First-principles data

Formula, Space group, Theory, Remark, Result
cubic SnGe7, P-43m, r²SCAN+rVV10, -, volume of the unit cell 192.3 Å³; number of formula units Z 1
tetragonal CuLiS, P4/nmm, PET-OMat-S (machine-learned potential), -, volume of the unit cell 86.71 Å³; number of atoms in the cell 6; volume per atom 14.45 Å³
cubic ordered InSb0.25As0.75, P-43m, PET-OMat-S (machine-learned potential), -, volume of the unit cell 250.8 Å³; number of atoms in the cell 8
orthorhombic Al2Os3Cr, Cmmm, PBEsol, -, volume of the unit cell 158.3 Å³; number of atoms in the cell 12; volume per atom 13.19 Å³
rhombohedral MoSiN3H, R3m, r²SCAN+D4, -, "volume of the unit cell (hexagonal axes, 18 atoms) 172.4 Å³"
monoclinic UOI3, C2/m, r²SCAN+rVV10, -, volume of the unit cell (Z = 4) 682.8 Å³; volume per atom 34.14 Å³
orthorhombic Sn4Ca2Eu, Immm, r2SCAN, -, volume of the unit cell (14 atoms) 432.3 Å³
tetragonal PdK2Si5S12, I4/mcm, r2SCAN, -, volume of the unit cell 2211 Å³; number of atoms in the cell 80; volume per atom 27.64 Å³
trigonal PtSnTi2S8, P3m1, GFN1-xTB (tight binding), doubtful: it relaxed to a cell whose proportions differ from the given one's by over 8%, volume of the unit cell 204.7 Å³; number of formula units Z 1
Ba2AuSe2Br, R-3m, SCAN, -, "volume of the unit cell (hexagonal axes, 18 atoms) 693.4 Å³"
tetragonal SnCuIn, I4/mmm, PBEsol+D3(BJ), -, volume of the unit cell 238.2 Å³; number of atoms in the cell 12
orthorhombic MoW, Imma, EAM (force field), -, volume of the unit cell 127.0 Å³; number of formula units Z 4; volume per atom 15.88 Å³
orthorhombic CuK2AsSe4, Fddd, r2SCAN, -, volume of the unit cell 1824 Å³; number of formula units Z 8; volume per atom 28.50 Å³
monoclinic Tl4Hg2SeO, P2/m, PBEsol, -, volume of the unit cell 216.0 Å³; number of atoms in the cell 8; volume per atom 27.00 Å³
orthorhombic CaC2 (calcium carbide), Immm, r2SCAN, -, volume of the unit cell 98.10 Å³; number of atoms in the cell 6; volume per atom 16.35 Å³
CuInTiS3, Cmcm, r2SCAN, -, volume of the unit cell (24 atoms) 461.8 Å³
hexagonal vanadium diboride, -, r2SCAN, -, volume of the unit cell (3 atoms) 23.25 Å³; volume per atom 7.751 Å³
orthorhombic FeVNb, Imma, r2SCAN, -, volume of the unit cell 164.9 Å³; number of formula units Z 4
Li6Mn2O5F2, P1, r²SCAN+U, -, volume of the unit cell (Z = 2) 278.1 Å³
rhombohedral Nb4W3, R-3m, r2SCAN, -, "volume of the unit cell (hexagonal axes, 21 atoms) 369.1 Å³"
hexagonal PbPt2Y, P63/mmc, r2SCAN, -, volume of the unit cell 168.7 Å³; number of atoms in the cell 8
trigonal Al3InP3As, P3m1, LAK, -, volume of the unit cell 183.0 Å³; number of formula units Z 1
monoclinic GeSi5, P2/c, LDA, -, volume of the unit cell 240.5 Å³; number of formula units Z 2
AlGa3AsP3, R3m, r2SCAN, -, volume of the unit cell (hexagonal axes) 507.1 Å³; number of formula units Z 3
tetragonal SrBaCs2Te2F2, P4mm, LDA, -, volume of the unit cell 239.7 Å³; number of formula units Z 1
In5Al3N8, C2/m, PET-OMat-S (machine-learned potential), -, volume of the unit cell 362.1 Å³; number of formula units Z 2
monoclinic GaAlIr2Ba4, Pm, PBEsol, -, volume of the unit cell 282.8 Å³; number of formula units Z 1
tetragonal Co4W4Ta, I4/mmm, PBEsol, -, volume of the unit cell (18 atoms) 240.9 Å³; volume per atom 13.38 Å³
tetragonal AlTaO4 (aluminum tantalate), P-4m2, PBE, -, volume of the unit cell 60.26 Å³; number of atoms in the cell 6
triclinic VZnAgSO3, P1, MACE-MPA-0 (machine-learned potential), -, volume of the unit cell 127.1 Å³; number of atoms in the cell 7
tetragonal Ni6NbMg, P4/mmm, r2SCAN, -, volume of the unit cell 94.64 Å³; number of atoms in the cell 8; volume per atom 11.83 Å³
tetragonal NdPbO, P4/nmm, vdW-DF-cx, -, volume of the unit cell (6 atoms) 134.6 Å³